[r²SCAN] Ba2YOsO6 [Fm-3m]: per-atom electron population of the occupied O(2p) states = 5.0, occupied O 2p band center relative to the valence band maximum = -3.51 eV
[r2SCAN+rVV10] amorphous Ta46Ti31Pb23 oxide (remark: a learned potential made the glass): harmonic specific heat at 100 K = 0.146 J/(g K), harmonic specific heat at 150 K = 0.208 J/(g K), harmonic specific heat at 200 K = 0.255 J/(g K), harmonic specific heat at 250 K = 0.291 J/(g K), harmonic specific heat at 300 K = 0.318 J/(g K), harmonic specific heat at 400 K = 0.353 J/(g K)